{"compound": "TiW5AlCu", "space_group": "Pmm2", "method": "SevenNet-0 (machine-learned potential)", "conventional cell volume (Z = 1) [Å³]": 121.7}